Calculated properties

MgZrIrGa (F-43m) by DFT-LDA => softest optical mode frequency at q = 0 (negative if unstable) 140.9 1/cm, direction-averaged CLTE at 300 K 10.05 ppm/K, thermodynamic Grüneisen parameter γth at 300 K 2.004, constant-pressure heat capacity (Cp) at 300 K 93.96 J/(mol K), standard entropy at 298.15 K 126.20 J/(mol K), birefringence Δn (ne − no) 0.000
Mg8Ga3 (P-1) by r2SCAN meta-GGA => energy above the convex hull 7 meV atom⁻¹, atomisation energy per atom 2.15 eV per atom, total DOS at the Fermi energy 0.29 per eV per atom, bare electronic specific heat coefficient γ 7.5 mJ/(mol K²), mass per unit volume 3.02 g/cm^3
orthorhombic Ca2Zn5Ga3 (No. 72) by r2SCAN meta-GGA => energy above the convex hull 18 meV atom⁻¹, atomisation energy per atom 2.37 eV per atom, total DOS at the Fermi energy 0.34 per eV per atom, bare electronic specific heat coefficient γ 8.0 mJ/(mol K²), mass per unit volume 5.48 g/cm^3
cubic MgCu4Ga (No. 216) by r2SCAN meta-GGA => energy above the convex hull 72 meV atom⁻¹, atomisation energy per atom 3.44 eV per atom, total DOS at the Fermi energy 0.44 per eV per atom, bare electronic specific heat coefficient γ 6.24 mJ/(mol K²), mass per unit volume 7.19 g/cm^3